First-principles data

* tetragonal O₄₁Ru₁₂Tl₁₂ in #119: HSE06 computed energy gap 0.29 eV
* cubic La₂O₃: an optimally tuned hybrid with spin-orbit coupling computed energy gap 5.57 eV; vs experimental value: La2O3 (C-form, Ia-3): optical gap = 5.6 eV (film, onset of strong absorption, UV absorption edge)